{"formula": "Ba2ZrO4", "sg": "Pbam", "xc": "DFT-r2SCAN", "Zr quadrupolar coupling constant CQ (absolute value) [MHz]": 60.3, "highest zero-field quadrupole resonance frequency of the Zr nuclei [MHz]": 16.1}
{"formula": "potassium copper hafnium telluride (K2Cu2HfTe4)", "sg": "C222", "xc": "r2SCAN+rVV10", "Hf quadrupolar coupling constant CQ (absolute value) [MHz]": 472, "highest zero-field quadrupole resonance frequency of the Hf nuclei [MHz]": 101, "EFG Vzz (Te) [×10²¹ V/m²]": 16.1, "EFG asymmetry parameter η at the Te site": 0.79}
{"formula": "Co-Ti-Sn compound Co2TiSn", "sg": "P6_3/mmc", "xc": "DFT-r2SCAN", "Ti quadrupolar coupling constant CQ (absolute value) [MHz]": 44.4, "highest zero-field quadrupole resonance frequency of the Ti nuclei [MHz]": 9.52, "EFG Vzz (Sn) [×10²¹ V/m²]": -2.59, "EFG asymmetry parameter η at the Sn site": 0.00}
{"formula": "Mg-Ru-In compound Mg2Ru2In", "sg": "Cmmm", "xc": "DFT-r2SCAN", "Ru quadrupolar coupling constant CQ (absolute value) [MHz]": 38.2, "highest zero-field quadrupole resonance frequency of the Ru nuclei [MHz]": 10.4, "EFG Vzz (In) [×10²¹ V/m²]": 26.7, "EFG asymmetry parameter η at the In site": 0.78, "In quadrupolar coupling constant CQ (absolute value) [MHz]": 499, "highest zero-field quadrupole resonance frequency of the In nuclei [MHz]": 78.9}
{"formula": "La2TiP2N6", "sg": "R-3m", "xc": "DFT-r2SCAN", "Ti quadrupolar coupling constant CQ (absolute value) [MHz]": 0.700, "highest zero-field quadrupole resonance frequency of the Ti nuclei [MHz]": 0.150, "EFG Vzz (P) [×10²¹ V/m²]": -2.07, "EFG asymmetry parameter η at the P site": 0.00, "EFG Vzz (N) [×10²¹ V/m²]": 1.41, "EFG asymmetry parameter η at the N site": 0.29}
{"formula": "scandium zirconium nitride (Sc4ZrN4)", "sg": "I4/m", "xc": "DFT-r2SCAN", "Zr quadrupolar coupling constant CQ (absolute value) [MHz]": 81.5, "highest zero-field quadrupole resonance frequency of the Zr nuclei [MHz]": 24.4, "EFG Vzz (N) [×10²¹ V/m²]": -0.67, "EFG asymmetry parameter η at the N site": 0.11, "N quadrupolar coupling constant CQ (absolute value) [MHz]": 0.329, "highest zero-field quadrupole resonance frequency of the N nuclei [MHz]": 0.256}
{"formula": "KNbH2Cl8", "sg": "P-1", "xc": "r2SCAN+rVV10", "Nb quadrupolar coupling constant CQ (absolute value) [MHz]": 24.5, "highest zero-field quadrupole resonance frequency of the Nb nuclei [MHz]": 4.01, "EFG Vzz (H) [×10²¹ V/m²]": 2.22, "EFG asymmetry parameter η at the H site": 0.02, "H quadrupolar coupling constant CQ (absolute value) [MHz]": 0.153, "highest zero-field quadrupole resonance frequency of the H nuclei [MHz]": 0.116}
{"formula": "scandium platinum germanide (ScPt2Ge)", "sg": "Cmcm", "xc": "DFT-r2SCAN", "Ge quadrupolar coupling constant CQ (absolute value) [MHz]": 23.0, "highest zero-field quadrupole resonance frequency of the Ge nuclei [MHz]": 3.55}
{"formula": "Sr-Ru-Ga compound Sr2RuGa3", "sg": "P6_3/mmc", "xc": "DFT-r2SCAN", "Ru quadrupolar coupling constant CQ (absolute value) [MHz]": 70.0, "highest zero-field quadrupole resonance frequency of the Ru nuclei [MHz]": 21.0, "EFG Vzz (Ga) [×10²¹ V/m²]": -11.4, "EFG asymmetry parameter η at the Ga site": 0.27, "Ga quadrupolar coupling constant CQ (absolute value) [MHz]": 47.3, "highest zero-field quadrupole resonance frequency of the Ga nuclei [MHz]": 23.9}
{"formula": "Rb2GdYS4", "sg": "P-3m1", "xc": "r2SCAN+rVV10", "Gd quadrupolar coupling constant CQ (absolute value) [MHz]": 135, "highest zero-field quadrupole resonance frequency of the Gd nuclei [MHz]": 67.4, "EFG Vzz (Y) [×10²¹ V/m²]": 2.37, "EFG asymmetry parameter η at the Y site": 0.00}
{"formula": "strontium nickel copper germanide (SrNiCuGe)", "sg": "R3m", "xc": "DFT-r2SCAN", "Ni quadrupolar coupling constant CQ (absolute value) [MHz]": 14.6, "highest zero-field quadrupole resonance frequency of the Ni nuclei [MHz]": 7.32, "EFG Vzz (Cu) [×10²¹ V/m²]": 7.52, "EFG asymmetry parameter η at the Cu site": 0.00, "Cu quadrupolar coupling constant CQ (absolute value) [MHz]": 40.0, "highest zero-field quadrupole resonance frequency of the Cu nuclei [MHz]": 20.0}
{"formula": "magnesium nickel gallium boride (Mg2Ni5GaB2)", "sg": "P4/mbm", "xc": "DFT-r2SCAN", "Ga quadrupolar coupling constant CQ (absolute value) [MHz]": 12.3, "highest zero-field quadrupole resonance frequency of the Ga nuclei [MHz]": 6.14, "EFG Vzz (B) [×10²¹ V/m²]": -0.52, "EFG asymmetry parameter η at the B site": 0.43, "B quadrupolar coupling constant CQ (absolute value) [MHz]": 0.512, "highest zero-field quadrupole resonance frequency of the B nuclei [MHz]": 0.264}
{"formula": "Mg-Cu-Bi compound MgCuBi", "sg": "P6_3mc", "xc": "DFT-r2SCAN", "Cu quadrupolar coupling constant CQ (absolute value) [MHz]": 1.94, "highest zero-field quadrupole resonance frequency of the Cu nuclei [MHz]": 0.971, "EFG Vzz (Bi) [×10²¹ V/m²]": 12.7, "EFG asymmetry parameter η at the Bi site": 0.00, "Bi quadrupolar coupling constant CQ (absolute value) [MHz]": 130, "highest zero-field quadrupole resonance frequency of the Bi nuclei [MHz]": 21.7}
{"formula": "Zn2OSe", "sg": "I-42d", "xc": "DFT-r2SCAN", "O quadrupolar coupling constant CQ (absolute value) [MHz]": 1.65, "highest zero-field quadrupole resonance frequency of the O nuclei [MHz]": 0.494, "EFG Vzz (Se) [×10²¹ V/m²]": -7.03, "EFG asymmetry parameter η at the Se site": 0.00}